Calculated properties

Q: What does PET-OMat-S (machine-learned potential) give for Sr₄TaNbO₉ (space group P3c1)?
A: The unit-cell volume (30 atoms) is 472.4 Å³ and the volume per atom is 15.75 Å³.

Q: What does PET-MAD-S 1.6 (machine-learned potential) give for SrMoO₃ (space group I4/mcm)?
A: The unit-cell volume is 250.4 Å³ and the number of atoms in the cell is 20.